Au6Ge2Sb (C2/m) by DFT-r2SCAN → 5d orbital population per Au atom (occupied states) 9.6, Au 5d-band center vs. E$_F$ (occupied states) -4.67 eV, 4s orbital population per Ge atom (occupied states) 1.8, Ge 4s-band center vs. E$_F$ (occupied states) -8.17 eV, 4p orbital population per Ge atom (occupied states) 2.6, Ge 4p-band center vs. E$_F$ (occupied states) -3.94 eV
C$_7$H$_6$N$_4$NiS$_2$ (P2$_1$/c) by r2SCAN+rVV10 → 3d orbital population per Ni atom (occupied states) 8.3, centre of gravity of the occupied Ni 3d states with respect to the top of the valence band -2.02 eV, 2p orbital population per C atom (occupied states) 2.5, centre of gravity of the occupied C 2p states with respect to the top of the valence band -5.33 eV, 2p orbital population per N atom (occupied states) 3.6, centre of gravity of the occupied N 2p states with respect to the top of the valence band -4.68 eV
Ag5 Al7 La1 (Imm2) by DFT-r2SCAN → 5d orbital population per La atom (occupied states) 2.6, La 5d-band center vs. E$_F$ (occupied states) -2.34 eV, 4f orbital population per La atom (occupied states) 0.1, La 4f-band center vs. E$_F$ (occupied states) -1.92 eV, 4d orbital population per Ag atom (occupied states) 9.7, Ag 4d-band center vs. E$_F$ (occupied states) -5.94 eV
Bi3ZrNbO9 (P21) by DFT-r2SCAN → 4d orbital population per Nb atom (occupied states) 2.5, centre of gravity of the occupied Nb 4d states with respect to the top of the valence band -3.76 eV, 2p orbital population per O atom (occupied states) 4.9, centre of gravity of the occupied O 2p states with respect to the top of the valence band -2.36 eV